Calculated properties

* Pd9Al2Sn in P-3m1: DFT-r2SCAN D_calc 10.40 g cm⁻³, avg. NN distance r_NN 2.737 Å, a-axis lattice constant 5.542 Å, cell length c 6.783 Å, Sn–neighbour distance averaged over the 12 closest atoms 2.788 Å, Al–neighbour distance averaged over the 12 closest atoms 2.762 Å